* F6 Fe1 Ti1 (P1̄, #2): r²SCAN+U mean Bader charge (Fe) 1.67 e, mean Bader charge (Ti) 2.60 e, mean Bader charge (F) -0.71 e
* Ag1 Mg2 Pd1 (P4/mmm, #123): r²SCAN unscreened plasma energy of free electrons 8.02 eV, lowest plasmon 7.63 eV, plasmonic quality −ε1/ε2 at 633 nm 3.0, sunlight absorbed by an opaque piece 17 %, daylight through a 10 nm film 48 %, width of hyperbolic range 0.00 eV
* Al1 Cu2 In1 S2 Se2 (C2, #5): r²SCAN energy above hull 45 meV/atom, cohesive energy 3.81 eV/atom, density 4.78 g/cm³
* As1 F1 O1 (Pnma, #62): PBEsol+D3(BJ) volume 13 Å³/atom
* Bi8 La10 O27 (P1, #1): r²SCAN elastic constant (C44) 20.8 GPa, elastic constant (C55) 36.4 GPa, elastic constant (C66) 36.9 GPa, elastic constant (C14) 1.2 GPa, elastic constant (C15) 0.4 GPa, elastic constant (C16) 0.2 GPa
* stannite copper cadmium tin sulfide (I4̄2m, #121), external pressure of 1.5 GPa: HSE lattice constant a 5.580 Å, lattice constant c 10.82 Å, density 4.794 g/cm³, mean distance to the nearest neighbour 2.359 Å, shortest distance from Cd to its first shell of neighbours 2.529 Å, longest distance from Cd to its first shell of neighbours 2.529 Å [experimental value: Cu2CdSnS4 (I-42m) at ambient pressure: a = 5.586, c = 10.83 Å (298 K); Cu2CdSnS4 (tetragonal, I-42m) at ambient pressure: density = 4.77 g/cm³ (X-ray density)]
* C₂H₁₂MoN₆O₄ (P2₁/m, #11): r²SCAN+rVV10 electrons per atom (filled shells, N 2p) 4.2, band centre from the valence band top (filled shells, N 2p) -4.74 eV, electrons per atom (filled shells, H 1s) 0.5, band centre from the valence band top (filled shells, H 1s) -7.08 eV
* Ag1 Sc1 Sr1 Te3 (P2₁/m, #11), electrons: HSE06 + spin-orbit coupling Seebeck coefficient at 600 K (doping 1e+18 per cm³) -522 μV/K, Seebeck coefficient at 600 K (doping 1e+19 per cm³) -326 μV/K, Seebeck coefficient at 600 K (doping 1e+20 per cm³) -141 μV/K
* LaSiBO5 (P31), electrons: r²SCAN + spin-orbit coupling (remark: The electrons are so heavy that they may hop rather than move in bands, which the calculation assumes) Seebeck coefficient at 600 K (doping 1e+18 per cm³) -913 μV/K, Seebeck coefficient at 600 K (doping 1e+19 per cm³) -715 μV/K, Seebeck coefficient at 600 K (doping 1e+20 per cm³) -516 μV/K, Seebeck coefficient at 600 K (doping 1e+21 per cm³) -318 μV/K
* Ca2 P1 Sn1 (Cmcm, #63): r²SCAN+rVV10 resistivity times mean free path along worst axis 477 ×10⁻¹⁶ Ω m²
* Ag2SiSeTe2 (Cmc21), -0.8% biaxial strain in the (100) plane: HSE computed smallest direct gap 1.491 eV
* Ga2 S2 Se2 Sr1 (Cccm, #66), at 600 kelvin: r²SCAN+rVV10 cubic forces at classical thermal displacements percent of harmonic 26, four phonon percent of heat carrying phonons scattering 12, tunnelling percent of conductivity 10
* Ca1 S2 Y1 (P4/mmm, #123): GGA-PBEsol volume 21 Å³/atom
* Ag2 Ba1 Mg1 O8 V2 (P3̄, #147), missing Ba atom (Va_Ba), atomic chemical potentials pinned by the products of host decomposition: r²SCAN with HSE06 band edges (remark: further charges may be stable) formation energy with Fermi level at valence band top (charge -1) 3.20 eV, formation energy with Fermi level at valence band top (charge -2) 4.33 eV
* two-layer ZrTeSe₄ slab: r²SCAN+rVV10 (remark: this method failed a lab check: work of separation) work of separation 0.276 J/m²
* Br4 Cl2 Cs2 Th1 (C2/m, #12): r²SCAN+rVV10 mean Bader basin volume (Cs) 38.7 Å³, mean Bader basin volume (Th) 20.6 Å³, mean Bader basin volume (Br) 39.6 Å³, mean Bader basin volume (Cl) 34.2 Å³